Calculated properties

r2SCAN+rVV10 gives U2NSe2 (Pnma) an E_f of -1.70 eV per atom.
r2SCAN gives orthorhombic Mg3Zn (Cmcm, #63) a mass density of 2.87 g cm⁻³, an E_compound − E_competing phases of 10 meV/atom, an E_coh of 1.70 eV per atom and a density of states at the Fermi energy of 0.34 per eV per atom. As measured, Mg3Zn (amorphous) has a density of 2.65 g/cm³ (metallic glass).
LDA gives cubic BN (boron nitride) (F-43m, #216) (+2.4% uniaxial strain along [110], other dimensions held) a hole effective mass mh* harmonically averaged over directions of 0.581 m₀, a strain energy per atom of 9.561 meV/atom and a uniaxial stress (+ tensile, − compressive) of 21.61 GPa.
an independent-particle absorption spectrum (r2SCAN+rVV10, shifted to HSE06's gap) gives LiAlSn2As4 (I-4) a theoretical maximum solar cell efficiency for a film 100 nm thick of 20.5 %, a 589 nm birefringence of 0.065, a refractive index at 589 nm of 3.90 and a calculated optical absorption edge minus bandgap of 0.06 eV.
r2SCAN+rVV10 predicts that triclinic Re3Te2S2Cl (P-1, #2) has a calculated difference between the minimum direct gap and the fundamental band gap of the freestanding monolayer of 0.14 eV, a monolayer ionization potential of 6.54 eV, a vacuum level offset ΔE_vac between the two sides of an isolated layer of 0.00 eV, a calculated Eg(monolayer) − Eg(bulk) of 0.20 eV and an isolated-layer net areal moment density m/A of 0 μB per nm².
r2SCAN+U predicts that Li2Ni3CoO8 (P-1) has a mass density of 4.72 g cm⁻³ and an E_compound − E_competing phases of 72 meV/atom.
r2SCAN predicts that tetragonal LiPbSb (P42/mmc, #131) has a mass density of 7.22 g cm⁻³, an E_coh of 2.59 eV per atom and a density of states at the Fermi energy of 0.039 per eV per atom.
HSE06 gives monoclinic ZnCdV2O7 (C2, #5) a calculated band gap of 3.81 eV.